DFT results

With DFT (r2SCAN), we obtain for the 119Sn Mössbauer spectrum of hexagonal Sn4Ga2Mn6Y (P6/mmm) an average Mössbauer isomer shift (IS) referenced to CaSnO3 or SnO2 of 2.03 mm/s.
Calculations on the 119Sn Mössbauer spectrum of monoclinic Sn5GaNi3 (C2/m) with DFT (r2SCAN) yield an average Mössbauer isomer shift (IS) referenced to CaSnO3 or SnO2 of 2.27 mm/s.